QSGW with the vertex gives BiBa4AsO (space group I4mm) a vertex-corrected QSGW band gap of 1.62 eV and an E_g^dir (QSGW + vertex) of 1.62 eV.